DFT results

Sc$_2$GeO$_5$ (C2/c)
functional: r2SCAN
magnetic moment: 0.00 μB/formula unit

ReErHoB$_6$ (Pbam)
functional: r2SCAN+rVV10
remark: 4f moments left out
magnetic moment: 0.00 μB/formula unit

Co$_2$Ti$_9$LiC$_9$ (P4/mmm)
functional: r2SCAN
remark: the magnetic order is undecided
net magnetic moment: 0.00 μB/formula unit

NiKO$_2$ (C2/m)
functional: r2SCAN+U
remark: the magnetic order is undecided
total magnetic moment: 1.0 μB per formula unit

AgYSe$_2$ (Pnma)
functional: r2SCAN+rVV10
net moment per formula unit: 0.00 μB

Ni$_4$LiO$_5$ (I4/m)
functional: r2SCAN+U
total magnetic moment: 0.00 μB per formula unit

ZnRu$_2$CrN (P4/mmm)
functional: HSE06
remark: another spin order may be lower
total spin moment: 2.54 μB per formula unit

RuRb$_2$Cl$_5$Br (I4mm)
functional: PBEsol
remark: other calculations of this phase find no net moment
total magnetic moment: 2.00 μB/formula unit